DFT results

* KGe3P3 (Pmc2_1, #26): BLYP+D3 volume of the unit cell (Z = 2) 370.1 Å³
* CsAlS2 (C2/c): PBEsol conventional cell volume 480.6 Å³, number of formula units Z 4
* ordered InTe0.25Se0.375S0.375 (P3m1, #156): PBE+D3(BJ) conventional cell volume 474.9 Å³, number of atoms in the cell 16
* Pt2PbGa2 (P6_3/mmc, #194): PET-MAD-S 1.6 (machine-learned potential) volume of the conventional unit cell 195.1 Å³, number of formula units Z 2
* Mg4Pt2GaPb (P-6m2, #187): PBEsol unit-cell volume 152.4 Å³, number of atoms in the cell 8
* SnGe (P63mc): PBEsol cell volume 114.1 Å³, number of formula units Z 2, volume per atom 28.54 Å³
* Cu2B2SSe3 (P1, #1): PBEsol conventional cell volume 252.5 Å³, number of formula units Z 2
* CdS (cadmium(II) sulfide) (P6_3mc, #186): r²SCAN+D3(BJ) unit cell volume 300.0 Å³, number of atoms in the cell 12
* rhombohedral bismuth triselenide (R-3m, #166): optB88-vdW unit cell volume (hexagonal axes) 442.8 Å³, number of atoms in the cell 15, volume per atom 29.52 Å³
* Mg2Pd5Si3 (Cmc21): r2SCAN volume of the unit cell (40 atoms) 606.8 Å³
* KLi2AcAs2 (C2/m, #12): PBEsol cell volume 302.3 Å³, number of formula units Z 2
* ScInO3 (R3c, #161): vdW-DF-cx cell volume (hexagonal axes) 371.4 Å³, number of atoms in the cell 30
* ScGa2Al2 (I4/mmm): SevenNet-l3i5 (machine-learned potential) unit cell volume (10 atoms) 181.2 Å³
* In2GaN3 (I4/mmm): TPSS cell volume (12 atoms) 143.1 Å³
* rock-salt RbI (Fm-3m): PBEsol conventional cell volume 389.0 Å³, number of atoms in the cell 8, volume per atom 48.62 Å³
* Fe6Co5NiPt2 (Amm2): EAM (force field) cell volume (Z = 2) 321.2 Å³
* Co2Ge3O8 (C2/m, #12): rigid-ion Morse (force field) conventional cell volume (26 atoms) 274.8 Å³
* LaBiScAlO6 (P42/m): MACE-MPA-0 (machine-learned potential) cell volume 244.7 Å³, number of atoms in the cell 20
* NaCu2 (Fd-3m, #227): PET-OMat-S (machine-learned potential) unit-cell volume (Z = 8) 376.1 Å³
* CrSBr (Pmmn): rev-vdW-DF2 volume of the unit cell 132.3 Å³, number of atoms in the cell 6
* Sr2MgPb3 (Cm, #8): MACE-MPA-0 (machine-learned potential) conventional cell volume (Z = 2) 400.7 Å³
* UHf3C4 (Cmmm, #65): r2SCAN unit cell volume 211.7 Å³, number of formula units Z 2
* HfZr2TiO8 (C222): r2SCAN conventional cell volume 324.0 Å³, number of atoms in the cell 24
* Mg2PbSnSe4 (Pmm2, #25): MACE-MPA-0 (machine-learned potential) unit cell volume (Z = 1) 201.7 Å³